{"compound": "BaIr₄Sn₆", "space_group": "I4̄2m", "method": "r²SCAN", "electric field gradient Vzz at Ba [×10²¹ V/m²]": 17.7, "EFG asymmetry (Ba)": 0.00, "Ba NQCC (absolute value) [MHz]": 101, "position of the highest-frequency peak in the barium NQR spectrum [MHz]": 50.5}